Crystal  Symmetry  Method  Remark  Pugh's ratio B/G  Compressional wave velocity [km/s]  Transverse sound velocity [km/s]  Average sound velocity [km/s]  θ_D [K]  κ_min [W/(m·K)]
Ti3PtN  Pm-3m  r2SCAN meta-GGA  metallic, and in good metals electrons carry most of the heat  1.92  6.53  3.62  4.03  503  1.3
C3H4KN3OS3  P-1, triclinic  r2SCAN+rVV10  -  2.30  3.92  2.06  2.30  287  0.79
γ-CaO6P2  Cc, monoclinic  r2SCAN meta-GGA  -  1.93  6.31  3.49  3.89  491  1.3
O4PdTi  I41md, tetragonal  r2SCAN meta-GGA  -  2.75  7.69  3.81  4.27  580  1.8
CuLaSe2  P21/c, monoclinic  r2SCAN meta-GGA  -  1.91  4.10  2.27  2.53  264  0.59
CoMgSn  Pnma, orthorhombic  r2SCAN meta-GGA  metallic, and in good metals electrons carry most of the heat  1.60  4.66  2.72  3.02  339  0.80
As2CaGa2  R-3m, rhombohedral  r2SCAN meta-GGA  -  1.40  5.03  3.04  3.36  352  0.77
AlFeMnV  F-43m, cubic  r2SCAN meta-GGA  metallic, and in good metals electrons carry most of the heat  2.08  5.67  3.07  3.42  430  1.2